Simulation summary

MgIn2O4 in P4122, temperature: 300 by derived from AMSET without the carriers' screening of phonons (r²SCAN's bands fitted to HSE06's, with spin-orbit coupling), and from the phonons' Boltzmann equation (r²SCAN) -> peak figure of merit with electrons at 900 K for the lattice scaled from 300 K 0.0498